Computed values

| Crystal | Symmetry | Method | Result |
|---|---|---|---|
| rhombohedral Al₂MgAs₂ | R3̄m | PBEsol+D3(BJ) | cell volume (hexagonal axes) 309.3 Å³; number of atoms in the cell 15 |
| trigonal Sn₂CuAu | P3̄m1 | MACE-MPA-0 (machine-learned potential) | conventional cell volume 86.11 Å³; number of atoms in the cell 4 |
| W3MoO12 | P4 | DFT (PBE) | volume of the unit cell 227.4 Å³; number of formula units Z 1 |
| monoclinic ZnCs₂GeS₄ | C2 | r2SCAN+rVV10 | unit-cell volume (Z = 2) 480.3 Å³; volume per atom 30.02 Å³ |
| Mg2SiO4 | Fddd | MACE-MPA-0 (machine-learned potential) | cell volume V 604.3 Å³; number of formula units Z 8; volume per atom 10.79 Å³ |
| ZnSbAsO6 | P42nm | r2SCAN+rVV10 | volume of the unit cell 185.8 Å³; number of formula units Z 2 |
| TaNi2 | Fd-3m | mBEEF | unit cell volume (24 atoms) 295.9 Å³; volume per atom 12.33 Å³ |
| chalcopyrite magnesium silicon phosphide | - | r2SCAN meta-GGA | unit cell volume 332.4 Å³; number of formula units Z 4 |
| cubic SnCuTa₆ | Pm3̄ | r2SCAN meta-GGA | volume of the conventional unit cell (Z = 1) 140.9 Å³ |
| FrDySe2 | R-3m | r2SCAN+rVV10 | cell volume V (hexagonal axes, 12 atoms) 390.7 Å³; volume per atom 32.56 Å³ |
| tetragonal GaNb₅Ta₂ | I4/mmm | r2SCAN meta-GGA | volume of the conventional unit cell 284.3 Å³; number of atoms in the cell 16 |
| Nb2RuNiSn2 | I-42d | DFT (PBEsol) | cell volume V 440.8 Å³; number of formula units Z 4; volume per atom 18.37 Å³ |
| trigonal Cd₃BeSTe₃ | P3m1 | HSE06 hybrid DFT | conventional cell volume (Z = 1) 239.5 Å³ |
| rhombohedral Al₂In₃N₂Sb₃ | R3m | r2SCAN meta-GGA | volume of the unit cell (hexagonal axes) 729.5 Å³; number of formula units Z 3 |
| trigonal Ni₃Pt₂Ge₄ | P3m1 | HSE06 hybrid DFT | cell volume (9 atoms) 131.4 Å³; volume per atom 14.60 Å³ |
| TiWC | P3m1 | DFT (PBE) | volume of the conventional unit cell 37.92 Å³; number of atoms in the cell 3 |
| tetragonal NiSr₂SbO₆ | I4/m | r2SCAN meta-GGA | unit cell volume (Z = 4) 490.8 Å³ |
| Ru4CoNiAl6 | Cmmm | DFT (PBEsol) | cell volume (24 atoms) 304.4 Å³; volume per atom 12.68 Å³ |
| tetragonal PtWZr₆ | I4/mmm | r2SCAN+SOC | conventional cell volume 331.5 Å³; number of atoms in the cell 16; volume per atom 20.72 Å³ |
| cubic WLuO₂ | Fm3̄m | r2SCAN meta-GGA | volume of the unit cell (Z = 4) 183.7 Å³ |
| trigonal Sn₂Si₄CGe₅ | P3m1 | DFT (PBE) | unit cell volume 271.2 Å³; number of formula units Z 1 |
| cubic TlIrCs₂H₆ | Fm3̄m | HSE06 hybrid DFT | volume of the unit cell (Z = 4) 686.0 Å³ |
| monazite-type lead selenate | - | r2SCAN meta-GGA | volume of the conventional unit cell (Z = 4) 362.2 Å³; volume per atom 15.09 Å³ |
| orthorhombic lithium bismuthide | Immm | DFT (PBE) | unit cell volume (8 atoms) 156.1 Å³ |